Computed values

compound, space group, functional, E_hull [meV atom⁻¹], cohesive energy Ec [eV per atom], crystal density [g cm⁻³]
Rb2In2As2O7, "P-3m1, #164", r2SCAN, 91, 4.09, 3.96